| crystal | symmetry | functional | zero-frequency electronic refractive index | ε∞ | n at 589 nm | birefringence in the long-wavelength limit | birefringence value (Δn) at λ = 589 nm | energy at which direct absorption first reaches 1 per micrometre [eV] |
|---|---|---|---|---|---|---|---|---|
| CdCuAgSiS4 | No. 82 | r2SCAN shifted to the HSE06 gap | 2.44 | 5.97 | 2.65 | 0.006 | 0.045 | 2.18 |